Task: estimate the r2SCAN+rVV10 result for monoclinic Ce1 S1 Se2 (P2_1/m) (at 600 kelvin).
Answer: cubic-to-harmonic force ratio in percent at classical thermal displacements 29, four-phonon percentage of the total scattering rate of heat-carrying phonons 28 and 100 × κ$_{C}$/(κ$_{P}$ + κ$_{C}$) 13

Q: What does r2SCAN meta-GGA give for SrMg$_{2}$Al$_{2}$N$_{4}$ (Cm, No. 8) (temp. 600 K)?
A: The cubic-to-harmonic force ratio in percent at classical thermal displacements is 19, the four-phonon percentage of the total scattering rate of heat-carrying phonons is 10 and the 100 × κ$_{C}$/(κ$_{P}$ + κ$_{C}$) is 7.